Computed values

At the PET-OMat-S (machine-learned potential) level, trigonal RuPdCo [P3m1] shows a cell volume of 80.99 Å³ and a number of formula units Z of 2.
At the DFT (PBEsol) level, GeSi10C [P3m1] shows a unit cell volume (12 atoms) of 223.3 Å³ and a volume per atom of 18.61 Å³.
According to r²SCAN+SOC, cubic HfGe [Fm3̄m] has a unit cell volume of 158.5 Å³, a number of formula units Z of 4 and a volume per atom of 19.81 Å³.
According to PET-OMat-S (machine-learned potential), FeCo2Se4 [C2/m] has a unit cell volume (14 atoms) of 236.5 Å³.
According to HSE06 hybrid DFT, rhombohedral CaRuPb₂O₆ [R3̄] has a unit cell volume (hexagonal axes, 30 atoms) of 412.3 Å³.
According to DFT (PBEsol), monoclinic SrGa₂Al₂ [C2/m] has a conventional cell volume (Z = 4) of 427.6 Å³.
At the r²SCAN+D4 level, wurtzite InP [P6₃mc] shows a cell volume of 102.0 Å³ and a number of atoms in the cell of 4.
According to r2SCAN meta-GGA, rhombohedral Fr₆PbF₈ [R3̄] has a conventional cell volume (hexagonal axes) of 1215 Å³ and a number of atoms in the cell of 45.